Simulation summary

K2YAcTe4 (space group No. 10) by r2SCAN+rVV10 → mean electron mass 0.55 electron masses
Ta4Nb4Ru (space group No. 139) by DFT (r2SCAN) → plasma energy 5.6 eV, root mean square Fermi speed 0.46 ×10⁶ m/s, states of both spins at Fermi level 1.00 per eV per atom, electron phonon coupling lambda 0.79, transport electron phonon coupling 0.71, phonon energy below which half of the transport coupling lies 18 meV
Ti2O2F3 (space group No. 9) by r2SCAN+U shifted to the HSE06 gap → theoretical onset above band gap 0.24 eV, onset of direct absorption at 10 per μm 1.84 eV
Sc3Zr3IrTe2 (space group No. 189) by DFT (r2SCAN) → permittivity at 633 nm (ε1) -0.67, permittivity at 633 nm (ε2) 22
interfacial Mg occupying an Ga-or-In site in the TiN(001)/In0.5Ga0.5As(001) contact, incorporated dose: 1.44x10^14 at/cm2 by DFT (r2SCAN) (remark: the Fermi level reaches a band edge; includes band bending; an idealized interface; this method failed its lab check on Si and Ge) → shift of the electron barrier (doped less clean) 0.66 eV
BaMg6Cd2 (space group P4/mmm) by DFT (r2SCAN) → states at the Fermi level per eV per atom of its element (Ba 5d) 1.03, states at the Fermi level per eV per atom of its element (Cd 4d) 0.006
Fr3KTe2O8 (space group P-3m1) by DFT (r2SCAN) → electron mass (in the ab plane) 0.56 m_e, electron mass (along c) 0.46 m_e
C12H15Cl2NO2S (space group No. 9) by hybrid DFT (HSE06) → theoretical band gap 4.82 eV
Ti3N2 (space group No. 164) by DFT (r2SCAN) (remark: the magnetic order is undecided) → largest atomic moment 0.17 μB, magnetisation 0.12 T, size of the spin polarisation at Fermi level 2 %
HfTiNb2C4 (space group No. 10) by DFT (r2SCAN) → states at the Fermi level 0.31 per eV per atom
Rb3WF6 (space group P4/mnc) by r2SCAN+U → magnetisation 0.18 T
baddeleyite-type hafnium oxide, Ta_{Hf}–Ba_{Hf} pair by hybrid DFT (HSE06) (remark: the host may rearrange around Ba_Hf–Ta_Hf(+1)) → net spin moment (charge +1) 0 μB
Pd2Pt6Al (space group No. 136) by DFT (r2SCAN) → states at Fermi level with spin-orbit coupling 1.01 per eV per atom
MnFeCoNi (space group No. 160), (0001) plane strained biaxially by +4.5% by DFT-PBEsol → volume 11.1 Å³ per atom
In3Sb5O12 (space group No. 217) by DFT (r2SCAN) → energy of formation -1.57 eV per atom
Sr5AgAu (space group No. 11) by DFT (r2SCAN) → nearest neighbours (Sr–Au) 3.15 Å, nearest neighbours (Sr–Ag) 3.26 Å
MgTi2Ir5B2 (space group P4/mbm) by DFT (r2SCAN) → theoretical band gap with spin-orbit coupling 0.00 eV
KHgCl3 (space group No. 221) by DFT-PBEsol → density of states within about 0.2 eV of the Fermi level 0.128 states/eV per atom, shear modulus (Hill average) 9.59 GPa, Young's modulus (Hill average) 26.32 GPa, elastic constant C11 54.95 GPa, elastic constant C12 24.02 GPa, elastic constant C44 6.89 GPa
Ba4InSbO8 (space group No. 65), evaluated at temperature T = 600 K by DFT (r2SCAN) → lattice thermal conductivity 1.8 W/(m K), isotopically pure lattice thermal conductivity 1.8 W/(m K), lattice thermal conductivity in 100 nm grains 1.5 W/(m K), lattice thermal diffusivity 0.76 mm²/s, isochoric heat capacity 2.38 MJ/(m³ K), heat capacity weighted anharmonic linewidth percent of frequency 6.3
BaAu2GeS4 (space group No. 20) by DFT (r2SCAN) → bulk over shear modulus 2.51, longitudinal sound speed 2.94 km/s, transverse sound speed 1.50 km/s, mean sound speed 1.68 km/s, Debye temperature 171 K, minimum lattice thermal conductivity 0.39 W/(m K)
ordered NiGe0.5Si0.5 (space group No. 31) by DFT (r2SCAN) → interband ε2 (3 eV) 13, interband ε2 (5 eV) 14
Tl2Ga3P3S3 (space group Pm) by TASK (remark: doubtful) → hole mass (harmonic mean over directions) 1.232 m_e
LaCo2PtAl2 (space group No. 66) by WC (remark: doubtful: it includes the strain energy of another functional's geometry) → energy of mixing from LaPt3Al2 and LaCo3Al2 in the P6/mmm structure -27.52 meV/atom
LuWO4 (space group No. 13), +2.4% equibiaxial strain in (010), other strain components zero by DFT-PBEsol (remark: without LO-TO splitting) → top optical phonon 783 cm⁻¹